Computed values

- Ba3Mo2O6N2 [R-3m]: DFT-r2SCAN unsigned quadrupole coupling constant (QCC) of O 2.61 MHz, position of the highest-frequency peak in the oxygen NQR spectrum 0.783 MHz, zz component of the N electric-field-gradient tensor in its principal axis system -3.09 ×10²¹ V/m², EFG asymmetry parameter η at the N site 0.00, unsigned quadrupole coupling constant (QCC) of N 1.53 MHz, position of the highest-frequency peak in the nitrogen NQR spectrum 1.14 MHz
- GaPt₂SrSi [P4/nmm]: DFT-r2SCAN unsigned quadrupole coupling constant (QCC) of Ga 15.7 MHz, position of the highest-frequency peak in the gallium NQR spectrum 7.87 MHz, zz component of the Si electric-field-gradient tensor in its principal axis system -2.74 ×10²¹ V/m², EFG asymmetry parameter η at the Si site 0.00
- Pd₄Sb [I4/m]: DFT-r2SCAN unsigned quadrupole coupling constant (QCC) of Sb 82.1 MHz, position of the highest-frequency peak in the antimony NQR spectrum 24.6 MHz
- ScCoAs [Pnma]: DFT-r2SCAN unsigned quadrupole coupling constant (QCC) of Co 45.1 MHz, position of the highest-frequency peak in the cobalt NQR spectrum 9.23 MHz, zz component of the As electric-field-gradient tensor in its principal axis system 4.25 ×10²¹ V/m², EFG asymmetry parameter η at the As site 0.21, unsigned quadrupole coupling constant (QCC) of As 31.9 MHz, position of the highest-frequency peak in the arsenic NQR spectrum 16.1 MHz
- RhCuSr₂O₆ [I4/m]: DFT-r2SCAN unsigned quadrupole coupling constant (QCC) of Cu 23.9 MHz, position of the highest-frequency peak in the copper NQR spectrum 12.0 MHz, zz component of the Rh electric-field-gradient tensor in its principal axis system 5.24 ×10²¹ V/m², EFG asymmetry parameter η at the Rh site 0.00
- TiGeTe3 [Pnma]: r2SCAN+rVV10 unsigned quadrupole coupling constant (QCC) of Ge 10.9 MHz, position of the highest-frequency peak in the germanium NQR spectrum 1.71 MHz
- ZnIr₉Mn₂ [P4/mmm]: DFT-r2SCAN unsigned quadrupole coupling constant (QCC) of Zn 2.49 MHz, position of the highest-frequency peak in the zinc NQR spectrum 0.747 MHz
- HfZr2Cu4Si4 [Immm]: DFT-r2SCAN unsigned quadrupole coupling constant (QCC) of Zr 9.17 MHz, position of the highest-frequency peak in the zirconium NQR spectrum 2.68 MHz, zz component of the Cu electric-field-gradient tensor in its principal axis system -2.09 ×10²¹ V/m², EFG asymmetry parameter η at the Cu site 0.58, unsigned quadrupole coupling constant (QCC) of Cu 11.1 MHz, position of the highest-frequency peak in the copper NQR spectrum 5.86 MHz